First-principles data

- Bi₃MnFeSb₃O₁₄ in R-3m: r2SCAN (remark: not the ground state) mass density 7.733 g/cm³, mean nearest-neighbour distance 2.034 angstrom, unit cell dimension a 7.463 angstrom, unit cell dimension c 17.73 angstrom, avg. NN distance at the Bi site (8 neighbors) 2.513 angstrom
- ordered Cd₀.₄Hg₀.₂Zn₀.₄Se in R3m: r2SCAN mass density 5.960 g/cm³, mean nearest-neighbour distance 2.550 angstrom, unit cell dimension a 4.198 angstrom, unit cell dimension c 52.08 angstrom, avg. NN distance at the Cd site (4 neighbors) 2.628 angstrom
- La₅Ir₂In in I4/mcm: r2SCAN (remark: elastically unstable) mass density 8.36 g/cm³
- Cr₃MnIn₂ in P4mm: r2SCAN (remark: doubtful) mass density 7.205 g/cm³, mean nearest-neighbour distance 2.717 angstrom, unit cell dimension a 3.230 angstrom, unit cell dimension c 9.732 angstrom, avg. NN distance at the In site (14 neighbors) 3.018 angstrom